Task: estimate the r2SCAN meta-GGA result for Fe7Co (space group C2/m).
Answer: distance to the convex hull 5 meV/atom, cohesive energy per atom 4.74 eV/atom, density of states at the Fermi level 0.63 per eV per atom, bare Sommerfeld coefficient 11.92 mJ/(mol K²) and density ρ 8.05 g cm⁻³

Q: What does a learned potential, harmonic, at constant volume, without any electrons' part, on a structure that the potential relaxed and DFT didn't give for Zr<sub>27</sub>Ti<sub>26</sub>C<sub>54</sub>As (space group P-1) (element: As)?
A: The harmonic vibrational heat capacity at T = 298 K using a machine-learning force field (MLFF) is 1933 J/(mol K).